Calculated properties

| formula | space group | case | functional | remark | result |
|---|---|---|---|---|---|
| Sc2Ir5B4 | Fmmm | - | DFT-r2SCAN | - | real part ε1 of the complex permittivity for 633 nm light 13; dielectric loss factor ε″ at 633 nm wavelength 25 |
| AgAlF6Mg (10-10) surface | P-31c, No. 163 | outermost layer Mg (out of MgAl), subsurface 2 F, 2 F, Al (out of MgAl) and 2 F, from the bulk band edges | DFT-r2SCAN | - | E_vac − E_CBM 1.5 eV |
| AsLaPd | P6_3/mmc, No. 194 | - | r²SCAN + SOC | The undoped crystal's own electrons and holes change the coefficient by 10 μV/K or more up to 10²⁰ per cm³ at 300 K, up to 10²⁰ at 600 K and up to 10²⁰ at 900 K, and the second set's often at heavier doping and lower temperature too. Those values, of which some even have their sign reversed, hang on the overlap, and on giving electrons and holes the same relaxation time. r2SCAN can close a real gap. HSE06 gives these bands no gap | undoped electrical conductivity over relaxation time along the a axis at room temperature 34 ×10¹⁸ per Ω m s; undoped electrical conductivity over relaxation time along the a axis at 600 K 39 ×10¹⁸ per Ω m s; undoped electrical conductivity over relaxation time along the a axis at 900 K 48 ×10¹⁸ per Ω m s; intrinsic electrical conductivity in the c direction divided by the relaxation time at room temperature 6.3 ×10¹⁸ per Ω m s; intrinsic electrical conductivity in the c direction divided by the relaxation time at 600 K 8.9 ×10¹⁸ per Ω m s; intrinsic electrical conductivity in the c direction divided by the relaxation time at 900 K 13 ×10¹⁸ per Ω m s |
| CsBSe3 | P21/c | - | r²SCAN+rVV10 | - | first-order pressure coefficient of the electronic gap -36.2 meV/GPa; calculated dE_g/d ln V 0.60 eV; calculated direct-gap volume deformation potential aV 1.67 eV; inverse volume compressibility 16.7 GPa |
| Ag5Al7Sr | Imm2, No. 44 | - | DFT-r2SCAN | - | C44 44.0 GPa; C55 51.7 GPa; C66 52.6 GPa |
| Cd3MgSSeTe2 | Pm, No. 6 | - | optB88-vdW | - | electron effective mass 0.10 m0 |
| CuLaZn | P-6m2, No. 187 | - | DFT-r2SCAN | - | DOS at the Fermi level 0.78 per eV per atom |
| ferroelectric orthorhombic HfO2 (100)/cubic ScN (100) junction | - | - | r²SCAN+rVV10 with HSE06 band edges | - | valence-band offset (HfO2 minus ScN) -2.68 eV; conduction-band offset (HfO2 minus ScN) 2.44 eV |
| As3LaMg3 | P6_3/mmc, No. 194 | - | r²SCAN+rVV10 | - | in-plane (ab) electron effective mass 0.39 m0; electron effective mass along the c axis 1.1 m0 |
| USb2S6 | C2/m | - | r²SCAN+rVV10 | - | E above hull 125 meV per atom; cohesive energy of the solid 4.01 eV per atom; density 4.77 g/cc; E_form (SOC) -0.685 eV per atom |
| CsSe3Sn | P-1, No. 2 | - | r²SCAN+rVV10 | - | atomic volume 34 Å³ per atom |
| Cr4CuMgSe8 | F-43m, No. 216 | - | DFT-r2SCAN | - | per-axis rms displacement of Cu atoms from equilibrium at 0 K 0.049 Å; per-axis rms displacement of Mg atoms from equilibrium at 0 K 0.057 Å; per-axis rms displacement of Cr atoms from equilibrium at 0 K 0.044 Å; per-axis rms displacement of Se atoms from equilibrium at 0 K 0.041 Å |
| β-AlB4Lu | - | - | DFT-r2SCAN | - | heat of formation -0.5 eV per atom |
| F2NdPrS2 | P4mm, No. 99 | - | DFT-r2SCAN | - | Nd–F nearest-neighbor distance 2.53 Å; Pr–F nearest-neighbor distance 2.55 Å; Nd–S nearest-neighbor distance 2.91 Å |
| CoHf4Ni | I422, No. 97 | - | DFT-r2SCAN | - | heat of formation -0.3 eV per atom |
| W3As4 | I4/mmm | on the lattice of W3Si4 | HISS+SOC | - | calculated energy band gap 0.0 eV |
| Fr2Te2Se3 | C2/m | - | r²SCAN+rVV10 | - | Vzz(Fr) 16.0 ×10²¹ V/m²; ηQ(Fr) 0.67; Vzz(Te) -90.9 ×10²¹ V/m²; ηQ(Te) 0.25 |
| Pt6Cu2Al | P42/mnm | - | DFT-r2SCAN | - | DOS at the Fermi level 0.50 per eV per atom |
| Ba2IrO6Rh | C2/m, No. 12 | - | DFT-r2SCAN | - | occupation n_5p per Ba atom 5.9; band center ε_5p − E_VBM of occupied Ba states -11.82 eV; occupation n_4d per Rh atom 7.2; band center ε_4d − E_VBM of occupied Rh states -3.14 eV; occupation n_5d per Ir atom 6.5; band center ε_5d − E_VBM of occupied Ir states -4.36 eV |
| GeSSe | I2_12_12_1, No. 24 | - | r²SCAN+rVV10 | - | net magnetization 0.0 μ_B/atom |
| Cd2Hg4STe5 | P3m1, No. 156 | +1.5% [1-100] uniaxial strain, lateral dimensions fixed | DFT-r2SCAN | - | softest optical mode frequency at q = 0 (negative if unstable) 12.02 cm^-1 |
| InO2Sc3 | Pmmn, No. 59 | neutral indium on the scandium site (In_Sc) (12-fold site), pure-element reservoirs, 24-atom supercell | DFT-HSE06 | doubtful: it includes the strain energy of another functional's geometry | formation enthalpy 2.7 eV |
| PuTa6Cl18 | R-3 | - | r²SCAN+U | - | atomic volume 27 Å³ per atom |
| Cu3MoNi12 | P4/mmm, No. 123 | - | DFT-r2SCAN | - | Ni–Cu nearest-neighbor distance 2.46 Å; minimum Ni–Ni interatomic distance 2.47 Å; Mo–Ni nearest-neighbor distance 2.50 Å |